Calculated properties

BaPbTi2O6 (Pmm2)
functional: MACE-MPA-0 (machine-learned potential)
volume of the unit cell: 140.6 Å³
number of atoms in the cell: 10

RbCd2SbBr2 (P-4m2)
functional: r2SCAN+rVV10
cell volume V: 212.6 Å³
number of atoms in the cell: 6

Ag2HfBr5Cl (Cm, no. 8)
functional: r2SCAN+rVV10
unit cell volume (18 atoms): 506.9 Å³

AlN
functional: vdW-DF2
volume of the unit cell (4 atoms): 44.44 Å³

SiGe2 (P-3m1, no. 164)
functional: DFT (r2SCAN)
volume of the conventional unit cell: 130.9 Å³
number of atoms in the cell: 6

Sr2Ag3Zn5 (P-4m2)
functional: DFT (r2SCAN)
cell volume V (Z = 1): 212.7 Å³

MgFe3Ge2O8 (R-3m, no. 166)
functional: r2SCAN+U
unit cell volume (hexagonal axes, 42 atoms): 443.1 Å³

Cd2C (Fm-3m, no. 225)
functional: DFT (r2SCAN)
volume of the conventional unit cell: 199.7 Å³
number of formula units Z: 4

Hg4Te3S (P-4m2)
functional: r2SCAN+rVV10
unit cell volume: 258.6 Å³
number of formula units Z: 1

Al5O3N3 (Pmm2, no. 25)
functional: DFT (r2SCAN)
unit cell volume (Z = 1): 124.1 Å³

Pt3Cu2 (R-3m, no. 166)
functional: DFT-PBEsol
conventional cell volume (hexagonal axes): 206.1 Å³
number of atoms in the cell: 15

TaSnS4 (P-6m2, no. 187)
functional: r2SCAN+rVV10
volume of the unit cell (6 atoms): 126.4 Å³
volume per atom: 21.07 Å³